DFT results

Au4CuGa2Y (R-3m) | r²SCAN | plasma frequency ω_p 5.89 eV | RMS Fermi velocity 8.81 ×10⁵ m/s | ρλ 12.7 ×10⁻¹⁶ Ω m² | minimum plasma frequency 4.04 eV | max. plasma freq. 6.62 eV | ρλ along the most favorable axis 10.2 ×10⁻¹⁶ Ω m²
As8IrPd3 (R-3) | r²SCAN | elastic constant C11 202 GPa | elastic constant C12 94.1 GPa | elastic constant C13 101 GPa | elastic constant C33 191 GPa | elastic constant C44 73.5 GPa | elastic constant C14 20.1 GPa
Y3PtSn2 (Pnma) | r²SCAN | Bader volume averaged over Y sites 17.9 Å³ | Bader volume averaged over Pt sites 29.5 Å³ | Bader volume averaged over Sn sites 37.5 Å³
BaGdAuSe2S (Cmcm) | r²SCAN+rVV10 shifted to the HSE06 gap | calculated absorption threshold measured from the band-gap energy 0.50 eV | direct-transition absorption onset at α = 10 × 10⁴ cm⁻¹ 2.98 eV | α_direct at λ = 589 nm 0.00 per μm | η_max of an ideal 0.5 μm thick solar cell (direct transitions only) 10.6 %
Y2HfNiCu2Al3 (Amm2) | r²SCAN | DOS at the Fermi level 0.67 per eV per atom
HfVSe4 (P2/m) | HSE06+D3(BJ) | frequency of the lowest Γ-point optical mode (negative values denote imaginary frequencies) 93.34 cm-1
Cu2Se3Ti (P2_1/m) | r²SCAN+rVV10 | Pugh's ductility index (B/G) 1.82 | longitudinal sound velocity 3.24 km s⁻¹ | S-wave velocity V_S 1.83 km s⁻¹ | Debye sound velocity v_D 2.03 km s⁻¹ | Debye temp. 222 K | minimum lattice contribution to the thermal conductivity 0.52 W/mK
AgGaHg2Te4 (I-4) | TASK | electron band mass 0.04 m_0
YAgW2O8 (P2/c) | r²SCAN | largest phonon frequency in the Brillouin zone 912 cm-1 | highest LO phonon frequency at Γ 912 cm-1 | ⟨ω_ph⟩ 358 cm-1 | Debye temperature from the mean phonon frequency 687 K | maximum phonon gap 32 cm-1 | vibrational energy at 0 K 66.6 meV per atom
dipotassium sodium citrate (P-1) | r²SCAN+rVV10 | d_NN(H–O) 0.99 angstrom | d_NN(H–C) 1.09 angstrom | d_NN(C–O) 1.25 angstrom | d_NN(Na–O) 2.36 angstrom | d_NN(K–O) 2.62 angstrom
Al2GaTi (P4/mmm) | r²SCAN (remark: metallic, and in good metals electrons carry most of the heat) | Pugh's ductility index (B/G) 1.69 | longitudinal sound velocity 6.66 km s⁻¹ | S-wave velocity V_S 3.83 km s⁻¹ | Debye sound velocity v_D 4.25 km s⁻¹ | Debye temp. 510 K | minimum lattice contribution to the thermal conductivity 1.3 W/mK
zinc-blende ZnTe, diffusion of interstitial F, q = -1 | CCSD(T) embedded in RPA+ (remark: this method missed its lab check) | migration energy E_m for 3D transport 0.96 eV
AlAsSZn (R3m) | r²SCAN | hole effective mass (harmonic mean over directions) 0.305 m_0
BaCuF5 (Immm) | r²SCAN | E_f -2.7 eV atom⁻¹
Cd8S6SeTe (Pm) | TASK | photon energy at which the absorption coefficient reaches 10 μm⁻¹ 3.841 eV | R(589 nm) 15.41 % | real part of the complex refractive index at 589 nm 2.293 | optical extinction coefficient at a wavelength of 589 nm 0.000 | real part of the complex refractive index at 193 nm 2.207 | optical extinction coefficient at a wavelength of 193 nm 1.168
IrMnO4 (Cmmm) | r²SCAN+U | n(Mn 3d) per atom summed over filled states 4.8 | barycentre of the filled part of the Mn 3d band referenced to the Fermi energy -4.61 eV | n(Ir 5d) per atom summed over filled states 6.5 | barycentre of the filled part of the Ir 5d band referenced to the Fermi energy -4.18 eV | n(O 2p) per atom summed over filled states 4.9 | barycentre of the filled part of the O 2p band referenced to the Fermi energy -4.69 eV
Nb14WAu (Cmmm) | r²SCAN | DOS at the Fermi level 0.91 per eV per atom
Al2Cu2S3Se (C2) | HSE | calculated band gap E_g 2.9 eV
O2RbSc (P6_3/mmc), at 3 GPa | HSE06+BSE | ground-state direct-exciton binding energy 0.584 eV | BSE refractive index at 589 nm 2.078
B6Ni21V2 (Fm-3m) | r²SCAN | n(V 3d) per atom summed over filled states 3.8 | barycentre of the filled part of the V 3d band referenced to the Fermi energy -2.57 eV | n(Ni 3d) per atom summed over filled states 8.8 | barycentre of the filled part of the Ni 3d band referenced to the Fermi energy -2.32 eV | n(B 2p) per atom summed over filled states 2.8 | barycentre of the filled part of the B 2p band referenced to the Fermi energy -4.95 eV
B1 rubidium fluoride | r²SCAN | electron Fröhlich coupling constant 4.53 | stabilisation energy of the electron polaron 164 meV | electron polaron effective mass 1.5 m_0 | dimensionless Fröhlich hole–phonon coupling constant 14.0 | average longitudinal optical (LO) phonon energy 34 meV
W(PO4)F (C2/c) | r²SCAN+U | effective mass of holes at 7° to the ab-plane normal 7.9 m_0 | hole eff. mass (b direction) 8.4 m_0 | hole effective mass m_h* at 7° from [100] 26 m_0
Cd3PtO2(BO3)2 (C2/m) | r²SCAN | calculated smallest valence-to-conduction band separation at the same k-point 2.00 eV | calculated band gap with SOC 2.05 eV
SnS2 (R-3m) | r²SCAN+SOC | intrinsic Seebeck coefficient along the a axis at 900 K -557 uV/K | undoped c-axis Seebeck coefficient at 900 K 339 uV/K